{"compound": "cristobalite-type PNO", "space_group": "I212121, No. 24", "system": "+2% biaxial strain parallel to (010), zero out-of-plane strain", "method": "HSE06", "theoretical lowest direct band-gap energy E_dir [eV]": 6.984, "strain energy per atom [meV/atom]": 5.648, "half-trace of the in-plane stress tensor (compression negative) [GPa]": 3.839}
{"compound": "BaIn2Si3O10", "space_group": "P21/m, No. 11", "method": "r2SCAN", "electric field gradient Vzz at Ba [×10²¹ V/m²]": 11.4, "Ba-site field-gradient asymmetry parameter": 0.31, "magnitude of the Ba quadrupole coupling constant [MHz]": 65.2, "highest nuclear quadrupole resonance frequency of barium [MHz]": 33.1, "electric field gradient Vzz at In [×10²¹ V/m²]": 6.57, "In-site field-gradient asymmetry parameter": 0.71}
{"compound": "CrO2F2", "space_group": "P21/c, No. 14", "method": "r²SCAN+rVV10", "constant-volume specific heat capacity at 298 K [kJ/(kg K)]": 0.748}
{"compound": "Pd8Zn2S", "space_group": "Immm", "method": "r2SCAN", "⟨V_Bader⟩(Pd) [Å³]": 15.9, "⟨V_Bader⟩(Zn) [Å³]": 11.3, "⟨V_Bader⟩(S) [Å³]": 13.2}
{"compound": "K2Ce2MnSe6", "space_group": "C2/m", "method": "r²SCAN+rVV10", "Curie point Tc [K]": 23, "molecular-field ordering temperature [K]": 47, "ΘCW [K]": 47, "spin-wave bandwidth [meV]": 7.4}
{"compound": "ordered RaSe0.5S0.5", "space_group": "R-3m, No. 166", "method": "r²SCAN+rVV10", "electron effective mass for density of states calculations [mₑ]": 1.1, "effective density of states in the conduction band at 300 K [per cm³]": 2.8e+19, "spacing of the two lowest CBs [eV]": 2.63, "mh* [mₑ]": 1.1, "DOS effective mass m*_DOS (holes) [mₑ]": 3.6, "effective density of states for holes at T = 300 K [per cm³]": 1.7e+20}
{"compound": "NiCrO4", "space_group": "Cmcm, No. 63", "method": "r²SCAN+U and HSE06", "static εr": 7}
{"compound": "Fe2Ni2Ir", "space_group": "C2/m, No. 12", "method": "r2SCAN", "second-order elastic constant C11 [GPa]": 353, "second-order elastic constant C12 [GPa]": 195, "second-order elastic constant C13 [GPa]": 130, "second-order elastic constant C22 [GPa]": 266, "second-order elastic constant C23 [GPa]": 195, "second-order elastic constant C33 [GPa]": 294}
{"compound": "CsTlCu2Br4", "space_group": "I222, No. 23", "method": "HSE06", "remark": "doubtful: it relaxed to a cell whose proportions differ from the given one's by over 8%", "volume per atom [A^3/atom]": 38}
{"compound": "La6Ru3Te", "space_group": "P21/m, No. 11", "method": "r2SCAN", "electric field gradient Vzz at Te [×10²¹ V/m²]": -2.74, "Te-site field-gradient asymmetry parameter": 0.04}
{"compound": "half-Heusler TiRhBi", "method": "r2SCAN", "temperature coefficient of the valence band edge at 300 K (fixed lattice) [meV/K]": 0.10, "fixed-lattice zero-point renormalisation of the valence band edge [meV]": 17, "VB edge energy shift ΔEv at 300 K excluding lattice expansion [meV]": 38}
{"compound": "pyrite-type MgO2", "system": "Na incorporated on the Mg sublattice (Na_Mg), site fraction 1/16", "method": "WC", "net spin magnetisation per cell [Bohr magnetons]": 0.986, "largest on-site spin moment [Bohr magnetons]": 0.067}
{"compound": "Sr5(PO4)3Cl", "space_group": "P63/m, No. 176", "system": "temp. 300 K", "method": "r2SCAN", "heat-carrier mean free path (median) [nm]": 17, "thermal-conductivity-weighted median phonon group velocity [km/s]": 2.9}
{"compound": "AcTaON2", "space_group": "P1", "method": "r2SCAN", "⟨V_Bader⟩(Ac) [Å³]": 20.6, "⟨V_Bader⟩(Ta) [Å³]": 9.6, "⟨V_Bader⟩(O) [Å³]": 12.5, "⟨V_Bader⟩(N) [Å³]": 13.5}
{"compound": "Ru2Si3", "space_group": "Pbcn, No. 60", "system": "N incorporated on the Si sublattice (N_Si), Wyckoff 8d, x = 0.13, y = 0.4, z = 0.4, optimal growth conditions for forming this defect", "method": "r²SCAN with HSE06 band edges", "remark": "further charges may be stable", "formation energy with the Fermi level at midgap [eV]": 5.00}
{"compound": "Sc3PdAg2", "space_group": "P4/mmm", "method": "PET-OMat-S (machine-learned potential)", "remark": "without LO-TO splitting", "highest optical phonon frequency at Γ [1/cm]": 218}